Zr6AuBi [I4/mmm] / r²SCAN / hull distance: 115 meV per atom / atomisation energy per atom: 5.22 eV per atom / total DOS at the Fermi energy: 1.09 per eV per atom / γ_band: 20.64 mJ/(mol K²) / density ρ: 8.81 g cm⁻³ / formation energy per atom including spin-orbit coupling: -0.233 eV per atom
HfAl2Ge [I4/mmm] / r²SCAN / hull distance: 33 meV per atom / atomisation energy per atom: 4.74 eV per atom / total DOS at the Fermi energy: 0.36 per eV per atom / γ_band: 3.36 mJ/(mol K²) / density ρ: 7.50 g cm⁻³ / formation energy per atom including spin-orbit coupling: -0.383 eV per atom
PdAu2Al6 [Immm] / r²SCAN / hull distance: 4 meV per atom / atomisation energy per atom: 4.15 eV per atom / total DOS at the Fermi energy: 0.32 per eV per atom / γ_band: 6.84 mJ/(mol K²) / density ρ: 6.86 g cm⁻³ / formation energy per atom including spin-orbit coupling: -0.573 eV per atom
La2Rh3Au [R-3m] / r²SCAN / hull distance: 47 meV per atom / atomisation energy per atom: 5.32 eV per atom / total DOS at the Fermi energy: 0.65 per eV per atom / γ_band: 9.18 mJ/(mol K²) / density ρ: 11.16 g cm⁻³ / formation energy per atom including spin-orbit coupling: -0.736 eV per atom
Sc5Hf2Zr4 [C2/m] / r²SCAN / hull distance: 76 meV per atom / atomisation energy per atom: 5.00 eV per atom / total DOS at the Fermi energy: 1.22 per eV per atom / γ_band: 31.6 mJ/(mol K²) / density ρ: 6.10 g cm⁻³ / formation energy per atom including spin-orbit coupling: 0.058 eV per atom
Ca16Mg12Zn [Cm] / r²SCAN / hull distance: 63 meV per atom / atomisation energy per atom: 1.94 eV per atom / total DOS at the Fermi energy: 0.79 per eV per atom / γ_band: 54.2 mJ/(mol K²) / density ρ: 1.77 g cm⁻³
Pd3Te8 [R-3] / r2SCAN+rVV10 / hull distance: 33 meV per atom / atomisation energy per atom: 3.29 eV per atom / total DOS at the Fermi energy: 0.47 per eV per atom / γ_band: 12.1 mJ/(mol K²) / density ρ: 8.04 g cm⁻³ / formation energy per atom including spin-orbit coupling: -0.248 eV per atom
AgAlSn [P2_1/m] / r²SCAN / hull distance: 123 meV per atom / atomisation energy per atom: 3.15 eV per atom / total DOS at the Fermi energy: 0.34 per eV per atom / γ_band: 2.40 mJ/(mol K²) / density ρ: 6.92 g cm⁻³ / formation energy per atom including spin-orbit coupling: 0.095 eV per atom
Sr2BiSe4 [Pbam] / r2SCAN+rVV10 / hull distance: 105 meV per atom / atomisation energy per atom: 3.89 eV per atom / total DOS at the Fermi energy: 0.59 per eV per atom / γ_band: 9.73 mJ/(mol K²) / density ρ: 5.60 g cm⁻³ / formation energy per atom including spin-orbit coupling: -1.388 eV per atom
TaNbBeB [Amm2] / r²SCAN / hull distance: 0.0 meV per atom / atomisation energy per atom: 6.70 eV per atom / total DOS at the Fermi energy: 0.36 per eV per atom / γ_band: 3.44 mJ/(mol K²) / density ρ: 10.06 g cm⁻³ / formation energy per atom including spin-orbit coupling: -0.606 eV per atom
Sc8Ni2Pt [C2/m] / r²SCAN / hull distance: 2 meV per atom / atomisation energy per atom: 4.76 eV per atom / total DOS at the Fermi energy: 0.67 per eV per atom / γ_band: 17.4 mJ/(mol K²) / density ρ: 5.10 g cm⁻³ / formation energy per atom including spin-orbit coupling: -0.470 eV per atom
Ni5Ge [C2/m] / r²SCAN / hull distance: 42 meV per atom / atomisation energy per atom: 4.65 eV per atom / total DOS at the Fermi energy: 0.90 per eV per atom / γ_band: 12.78 mJ/(mol K²) / density ρ: 9.33 g cm⁻³
Ca13Rh2 [P-1] / r²SCAN / hull distance: 6 meV per atom / atomisation energy per atom: 2.70 eV per atom / total DOS at the Fermi energy: 0.87 per eV per atom / γ_band: 30.7 mJ/(mol K²) / density ρ: 2.11 g cm⁻³
Sr2MgZn4Si3 [P-4m2] / r²SCAN / hull distance: 44 meV per atom / atomisation energy per atom: 2.85 eV per atom / total DOS at the Fermi energy: 0.25 per eV per atom / γ_band: 5.8 mJ/(mol K²) / density ρ: 4.59 g cm⁻³
NbWMo2B4 [Amm2] / r²SCAN / hull distance: 6 meV per atom / atomisation energy per atom: 6.88 eV per atom / total DOS at the Fermi energy: 0.37 per eV per atom / γ_band: 7.04 mJ/(mol K²) / density ρ: 10.06 g cm⁻³ / formation energy per atom including spin-orbit coupling: -0.566 eV per atom
LaCo3Zn2 [P6/mmm] / r²SCAN / hull distance: 99 meV per atom / atomisation energy per atom: 3.61 eV per atom / total DOS at the Fermi energy: 0.41 per eV per atom / γ_band: 5.88 mJ/(mol K²) / density ρ: 7.87 g cm⁻³